| Formula | Method | Vacuum level shift on adding the 2D layer [eV] |
|---|---|---|
| Tl(10-10)/monolayer WS2 contact | r2SCAN+rVV10 | 0.520 |